First-principles data

* Cd₂F₇K₃ [I4/mmm], lattice fixed to that of K₃Zn₂F₇: G0W0+BSE E_b (lowest direct exciton) 1.170 eV, lowest bright exciton energy 7.704 eV, reflectance at 589 nm 4.070 %, refractive index n (λ = 589 nm) 1.505, refractive index n (λ = 193 nm) 1.672, optical extinction coefficient at a wavelength of 193 nm 0.000
* Hf₂Na₂O₅ [C2/m], -0.75% [100] uniaxial strain: HSE06+BSE E_b (lowest direct exciton) 0.691 eV, lowest bright exciton energy 4.337 eV, refractive index n at 589 nm with electron-hole interaction 1.836
* Sr3VPO8 [R3m], at 10 GPa: HSE06+BSE E_b (lowest direct exciton) 1.962 eV, lowest bright exciton energy 4.366 eV, refractive index n at 589 nm with electron-hole interaction 1.917
* InNbO₄ [C2/m]: HSE06+BSE E_b (lowest direct exciton) 1.030 eV, lowest bright exciton energy 4.564 eV, refractive index n at 589 nm with electron-hole interaction 2.160
* F₄Si [C2/c], (001) biaxial strain, ε = +1%: HSE06+BSE E_b (lowest direct exciton) 3.327 eV, lowest bright exciton energy 8.040 eV, refractive index n at 589 nm with electron-hole interaction 1.354
* CsF₆SnTl [P312]: HSE06+BSE E_b (lowest direct exciton) 2.121 eV, lowest bright exciton energy 4.034 eV, refractive index n at 589 nm with electron-hole interaction 1.643
* MgCN2 [R-3m]: HSE06+BSE E_b (lowest direct exciton) 1.051 eV, refractive index n at 589 nm with electron-hole interaction 1.904
* C₃Lu₂N₆ [R32]: HSE06+BSE (remark: doubtful) E_b (lowest direct exciton) 0.842 eV, lowest bright exciton energy 4.174 eV, refractive index n at 589 nm with electron-hole interaction 2.091
* BaCaSnF8 [Cm]: HSE06+BSE E_b (lowest direct exciton) 1.587 eV, lowest bright exciton energy 5.325 eV, refractive index n at 589 nm with electron-hole interaction 1.537
* F₈NbSc [Amm2]: G0W0+BSE E_b (lowest direct exciton) 1.964 eV, lowest bright exciton energy 7.259 eV, refractive index n at 589 nm with electron-hole interaction 1.595
* Br₂ClNa₃ [P3̄m1]: HSE06+BSE E_b (lowest direct exciton) 0.836 eV, lowest bright exciton energy 4.567 eV, refractive index n at 589 nm with electron-hole interaction 1.851
* ScSnF5 [Immm]: HSE06+BSE E_b (lowest direct exciton) 0.851 eV, lowest bright exciton energy 4.198 eV, refractive index n at 589 nm with electron-hole interaction 1.784
* C14H24Sn2 [C2/m]: G0W0+BSE E_b (lowest direct exciton) 2.392 eV, lowest bright exciton energy 6.623 eV, refractive index n at 589 nm with electron-hole interaction 1.631
* BeNa₂S₄Sn [I4̄]: HSE06+BSE E_b (lowest direct exciton) 0.367 eV, lowest bright exciton energy 3.079 eV, refractive index n at 589 nm with electron-hole interaction 2.404
* AsRb₃S₄ [I4̄3m]: HSE06+BSE E_b (lowest direct exciton) 1.389 eV, lowest bright exciton energy 2.810 eV
* Mg2HfO4 [C2/m]: G0W0+BSE E_b (lowest direct exciton) 0.758 eV, lowest bright exciton energy 5.324 eV, refractive index n at 589 nm with electron-hole interaction 1.812
* GeO₈Zr₃ [I4̄2m]: HSE06+BSE E_b (lowest direct exciton) 0.562 eV, lowest bright exciton energy 5.554 eV, refractive index n at 589 nm with electron-hole interaction 2.232
* LaHfNbO6 [P-31c]: HSE06+BSE (remark: doubtful) E_b (lowest direct exciton) 1.115 eV, lowest bright exciton energy 4.437 eV, refractive index n at 589 nm with electron-hole interaction 2.110
* O₄SnTi [I4̄m2], biaxially strained by +4.5% in the (001) plane, cell otherwise fixed: HSE06+BSE E_b (lowest direct exciton) 0.712 eV, lowest bright exciton energy 3.238 eV, refractive index n at 589 nm with electron-hole interaction 2.370
* CaCl₄Cs₂ [I4/mmm]: HSE06+BSE E_b (lowest direct exciton) 1.055 eV, lowest bright exciton energy 5.418 eV, refractive index n at 589 nm with electron-hole interaction 1.751
* Cs₂F₆GaK [Fm3̄m], +2% [001] uniaxial strain: HSE06+BSE E_b (lowest direct exciton) 1.810 eV, lowest bright exciton energy 7.078 eV, refractive index n at 589 nm with electron-hole interaction 1.548
* ordered Hf₀.₂₅Ti₀.₇₅O₂ [P422], lattice fixed to that of HfZr₃O₈: HSE06+BSE E_b (lowest direct exciton) 0.415 eV, lowest bright exciton energy 2.896 eV, reflectance at 589 nm 20.73 %, refractive index n (λ = 589 nm) 2.672
* CaCdV2O7 [C2]: G0W0+BSE E_b (lowest direct exciton) 1.755 eV, lowest bright exciton energy 3.751 eV, refractive index n at 589 nm with electron-hole interaction 2.001
* BiGaK₂O₄ [P2/m]: HSE06+BSE E_b (lowest direct exciton) 0.602 eV, lowest bright exciton energy 2.643 eV, refractive index n at 589 nm with electron-hole interaction 2.362
* F₆InKNaRb [F4̄3m]: HSE06+BSE E_b (lowest direct exciton) 2.159 eV, lowest bright exciton energy 5.974 eV, refractive index n at 589 nm with electron-hole interaction 1.501
* C2H8ClN5O [P-1], at 2 GPa: HSE06+BSE E_b (lowest direct exciton) 1.514 eV, lowest bright exciton energy 4.351 eV, refractive index n at 589 nm with electron-hole interaction 1.811
* AlCl₅H₂ [P1]: HSE06+BSE E_b (lowest direct exciton) 1.947 eV, lowest bright exciton energy 5.392 eV, refractive index n at 589 nm with electron-hole interaction 1.699
* M-YTaO4 [C2/c], at 3 GPa: HSE06+BSE E_b (lowest direct exciton) 0.831 eV, lowest bright exciton energy 5.338 eV, refractive index n at 589 nm with electron-hole interaction 2.165
* F₅V [P4/n], pressure: 3 GPa: G0W0+BSE E_b (lowest direct exciton) 3.805 eV, lowest bright exciton energy 4.059 eV, refractive index n at 589 nm with electron-hole interaction 1.639
* Ag₃F₇Zr [Cm]: HSE06+BSE E_b (lowest direct exciton) 1.400 eV, lowest bright exciton energy 2.811 eV
* Cu₂LaO₄Y [P6̄m2], 2/2 superlattice: HSE06+BSE (remark: doubtful) E_b (lowest direct exciton) 0.955 eV, lowest bright exciton energy 3.304 eV, refractive index n at 589 nm with electron-hole interaction 2.327
* δ-AlF₆K₃, (001) biaxial strain, ε = -1%: G0W0+BSE E_b (lowest direct exciton) 1.715 eV, refractive index n at 589 nm with electron-hole interaction 1.390 [expt.: unstrained AlF6K3 (I41/a): refractive index 1.377 (at 589 nm)]